{"compound": "BaSnO3", "space_group": "C2/c", "method": "MACE-MPA-0+D3(BJ) (machine-learned potential)", "unit-cell volume [Å³]": 678.5, "number of atoms in the cell": 40}